Computed values

At the r2SCAN level, cubic PtTi3N [Pm-3m] shows a modulus of rigidity (G) of 112 GPa and a tensile modulus of 287 GPa.
At the r2SCAN level, tetragonal InCo2Nb2Sb [I-42d] shows a modulus of rigidity (G) of 82.8 GPa, a tensile modulus of 213 GPa, a Poisson's ratio σ of 0.29, a density of 8.62 g/cm^3, an inverse volume compressibility of 167 GPa and an A^U of 0.26.
At the r2SCAN level, TaNi9As2 [P4/mmm] shows a modulus of rigidity (G) of 78.6 GPa, a tensile modulus of 209 GPa, a Poisson's ratio σ of 0.33, a density of 10.3 g/cm^3, an inverse volume compressibility of 205 GPa and an A^U of 0.14.
At the r2SCAN level, cubic SnCr4Se8 [F-43m] shows a modulus of rigidity (G) of 24.1 GPa, a tensile modulus of 62.6 GPa, a Poisson's ratio σ of 0.30, a density of 5.23 g/cm^3, an inverse volume compressibility of 51.3 GPa and an A^U of 0.47.
At the r2SCAN level, tetragonal AgPd2Fe [P4/mmm] shows a modulus of rigidity (G) of 50.7 GPa, a tensile modulus of 137 GPa, a Poisson's ratio σ of 0.35, a density of 10.4 g/cm^3, an inverse volume compressibility of 150 GPa and an A^U of 1.2.
At the r2SCAN level, orthorhombic Al6RhCo5 [Cmmm] shows a modulus of rigidity (G) of 128 GPa, a tensile modulus of 310 GPa, a Poisson's ratio σ of 0.21, a density of 6.59 g/cm^3, an inverse volume compressibility of 177 GPa and an A^U of 0.19.
According to r2SCAN, tetragonal Ca5Ge3H [I4/mcm] has a modulus of rigidity (G) of 33.1 GPa, a tensile modulus of 79.9 GPa, a Poisson's ratio σ of 0.21, a density of 3.24 g/cm^3, an inverse volume compressibility of 45.4 GPa and an A^U of 0.27.
At the r2SCAN level, LaCoGe [P4/nmm] shows a modulus of rigidity (G) of 34.5 GPa, a tensile modulus of 87.2 GPa, a Poisson's ratio σ of 0.27, a density of 7.07 g/cm^3, an inverse volume compressibility of 61.8 GPa and an A^U of 1.2.
At the r2SCAN level, rhombohedral Zr4C2ON [R-3m] shows a modulus of rigidity (G) of 147 GPa and a tensile modulus of 363 GPa.
At the r2SCAN level, monoclinic Mo3C2 [C2/m] shows a modulus of rigidity (G) of 151 GPa and a tensile modulus of 378 GPa.
At the r2SCAN+U level, double perovskite IrCoLa2O6 shows a modulus of rigidity (G) of 43.3 GPa, a tensile modulus of 120 GPa, a Poisson's ratio σ of 0.38, a density of 8.25 g/cm^3, an inverse volume compressibility of 170 GPa and an A^U of 0.94.
At the r2SCAN level, orthorhombic AlCuBi2S5 [Cmc21] shows a modulus of rigidity (G) of 18.1 GPa, a tensile modulus of 44.7 GPa, a Poisson's ratio σ of 0.23, a density of 5.59 g/cm^3, an inverse volume compressibility of 22.1 GPa and an A^U of 2.3.
According to r2SCAN, rhombohedral Ca2SeS [R-3m] has a modulus of rigidity (G) of 39.4 GPa, a tensile modulus of 95.9 GPa, a Poisson's ratio σ of 0.22, a density of 3.23 g/cm^3, an inverse volume compressibility of 56.4 GPa and an A^U of 0.25.
At the r2SCAN level, orthorhombic GaNbSi [Cmcm] shows a modulus of rigidity (G) of 113 GPa and a tensile modulus of 273 GPa.
According to r2SCAN, tetragonal ZnCdGe2As4 [I-4] has a modulus of rigidity (G) of 36.6 GPa, a tensile modulus of 92.6 GPa, a Poisson's ratio σ of 0.26, a density of 5.41 g/cm^3, an inverse volume compressibility of 65.2 GPa and an A^U of 0.56.
At the r2SCAN level, rhombohedral Al3YGe3 [R-3] shows a modulus of rigidity (G) of 44 GPa and a tensile modulus of 108 GPa.
According to r2SCAN+rVV10, cubic Bi12Au4Ba [Im-3] has a modulus of rigidity (G) of 12 GPa and a tensile modulus of 34 GPa.
At the r2SCAN level, cubic Ga12PdSc4 [Im-3m] shows a modulus of rigidity (G) of 53.4 GPa, a tensile modulus of 135 GPa, a Poisson's ratio σ of 0.26, a density of 6.45 g/cm^3, an inverse volume compressibility of 94.1 GPa and an A^U of 0.01.
At the r2SCAN+rVV10 level, CsMnP [P4/nmm] shows a modulus of rigidity (G) of 21.4 GPa, a tensile modulus of 49.9 GPa, a Poisson's ratio σ of 0.17, a density of 4.60 g/cm^3, an inverse volume compressibility of 22.8 GPa and an A^U of 1.5.
At the r2SCAN+rVV10 level, Sr3GeO [Pnma] shows a modulus of rigidity (G) of 36.8 GPa, a tensile modulus of 89.1 GPa, a Poisson's ratio σ of 0.21, a density of 4.59 g/cm^3, an inverse volume compressibility of 51.0 GPa and an A^U of 0.03.
According to r2SCAN, tetragonal ZnMoVTi [P4mm] has a modulus of rigidity (G) of 49.1 GPa, a tensile modulus of 133 GPa, a Poisson's ratio σ of 0.35, a density of 7.28 g/cm^3, an inverse volume compressibility of 151 GPa and an A^U of 0.20.
According to r2SCAN, MgAu2Bi [P4/mmm] has a modulus of rigidity (G) of 18.4 GPa, a tensile modulus of 51.5 GPa, a Poisson's ratio σ of 0.40, a density of 12.5 g/cm^3, an inverse volume compressibility of 83.7 GPa and an A^U of 0.62.
According to r2SCAN+rVV10, La6As5P [C2/m] has a modulus of rigidity (G) of 45.3 GPa, a tensile modulus of 113 GPa, a Poisson's ratio σ of 0.24, a density of 5.88 g/cm^3, an inverse volume compressibility of 72.8 GPa and an A^U of 0.74.
At the r2SCAN level, Mg3NiMo4N8 [P63/mmc] shows a modulus of rigidity (G) of 191 GPa and a tensile modulus of 463 GPa.
At the r2SCAN+U+rVV10 level, orthorhombic copper germanate [Pmma] shows a modulus of rigidity (G) of 35 GPa and a tensile modulus of 89 GPa.
According to r2SCAN, olivine-type sodium tetrachlorozincate has a modulus of rigidity (G) of 8.6 GPa, a tensile modulus of 22.6 GPa, a Poisson's ratio σ of 0.31, a density of 2.40 g/cm^3, an inverse volume compressibility of 18.9 GPa and an A^U of 0.28.
According to r2SCAN, tetragonal PtIrFe2 [I4/mmm] has a modulus of rigidity (G) of 110 GPa, a tensile modulus of 285 GPa, a Poisson's ratio σ of 0.30, a density of 15.2 g/cm^3, an inverse volume compressibility of 234 GPa and an A^U of 0.87.
At the r2SCAN level, orthorhombic LaSiF [Cmcm] shows a modulus of rigidity (G) of 54.4 GPa, a tensile modulus of 136 GPa, a Poisson's ratio σ of 0.25, a density of 5.32 g/cm^3, an inverse volume compressibility of 91.9 GPa and an A^U of 0.36.
According to r2SCAN, tetragonal Ta2BaNa2O7 [I4/mmm] has a modulus of rigidity (G) of 60 GPa and a tensile modulus of 155 GPa.
According to r2SCAN, hexagonal Zn3LaN3 [P63/mmc] has a modulus of rigidity (G) of 73.5 GPa, a tensile modulus of 187 GPa, a Poisson's ratio σ of 0.27, a density of 6.72 g/cm^3, an inverse volume compressibility of 137 GPa and an A^U of 0.10.
At the r2SCAN level, orthorhombic lanthanum tungsten nitride (LaWN3) [Ama2] shows a modulus of rigidity (G) of 54.4 GPa, a tensile modulus of 136 GPa, a Poisson's ratio σ of 0.25, a density of 7.29 g/cm^3, an inverse volume compressibility of 80.8 GPa and an A^U of 2.4.
At the r2SCAN level, tetragonal AuNiV2 [P4/mmm] shows a modulus of rigidity (G) of 69.8 GPa, a tensile modulus of 183 GPa, a Poisson's ratio σ of 0.31, a density of 10.9 g/cm^3, an inverse volume compressibility of 162 GPa and an A^U of 5.5.